Simulation summary

C7H7NS4W [P-1]; r2SCAN+rVV10; average N Bader charge -1.37 e; average H Bader charge 0.09 e; average W Bader charge 1.91 e; average C Bader charge 0.12 e; average S Bader charge -0.50 e
Mg2Ag4Sn [Immm]; r²SCAN; average Mg Bader charge 1.53 e; average Ag Bader charge -0.57 e; average Sn Bader charge -0.79 e
Au2SCl2 [P-1]; r2SCAN+rVV10; average Au Bader charge 0.47 e; average S Bader charge -0.14 e; average Cl Bader charge -0.40 e
Ba5Au3 [I4/mcm]; r²SCAN; average Ba Bader charge 0.98 e; average Au Bader charge -1.61 e